Computed values

At the a dielectric-dependent hybrid + SOC level, a CaSnO<sub>3</sub>/La<sub>x</sub>Y<sub>1−x</sub>LuO<sub>3</sub> (x = 0.5) heterostructure, coherently strained to (001)-oriented PrScO<sub>3</sub> shows a hole barrier from the first layer into the second of -1.41 eV, a computed first layer's gap of 4.61 eV and a computed second layer's gap of 6.45 eV.